Calculated properties

| compound | space group | method | contrast of the reflectance between polarisations at 555 nm [points] |
|---|---|---|---|
| Cs2LiCu5Se6 | P-4m2 | r²SCAN | 6 |